DFT results

With GGA-PBEsol, we obtain for BrCl2Cs3 [P-3m1] an enthalpy of formation of -1.97 eV per atom.